Computed values

Calculations on Ag<sub>2</sub>HgO<sub>2</sub> (P4<sub>3</sub>2<sub>1</sub>2) with r²SCAN yield a C11 of 61.7 GPa, a C12 of 37.7 GPa, a C13 of 54.1 GPa, a C33 of 105 GPa, a C44 of 18.4 GPa and a C66 of 9.5 GPa.

Calculations on YScGa<sub>4</sub> (Immm) with r²SCAN yield a per-atom electron population of the occupied Ga(4p) states of 2.4 and a band center ε_4p − E<sub>F</sub> of occupied Ga states of -3.04 eV.

With r²SCAN, we obtain for Sr<sub>2</sub>Ir<sub>3</sub>CuAs<sub>4</sub> (P-4m2) a Cu quadrupolar coupling constant C<sub>Q</sub> (absolute value) of 9.29 MHz and a highest Cu NQR frequency of 4.65 MHz.

With HSE06, we obtain for NaAg<sub>3</sub>HfS<sub>4</sub> (P-42m) a D<sub>calc</sub> of 4.700 g cm⁻³ and a mean nearest-neighbour (NN) spacing of 2.531 angstrom.

Calculations on Fm-3m TmN(100) on P63mc GaN(11-20) with r2SCAN+rVV10 yield a work of interfacial separation of 1.20 J/m², a shortest film–substrate distance of 2.05 angstrom and an interfacial dipole of -1.32 eV.

With PBEsol, we obtain for Co<sub>4</sub>AlIn<sub>2</sub>Ge (Pmmm) (+1.5% biaxial strain in the (001) plane) (remark: without LO-TO splitting) a highest phonon wavenumber at q = 0 (without LO–TO splitting) of 281 cm-1.

With HSE06+D3, we obtain for Ca2CdSb2 (Pnma) a calculated E<sub>g</sub> of 0.57 eV.

Calculations on Rb<sub>7</sub>EuFe<sub>6</sub>O<sub>2</sub>(PO<sub>4</sub>)<sub>8</sub> (P-1) with r2SCAN+U yield a bulk elastic modulus of 51 GPa.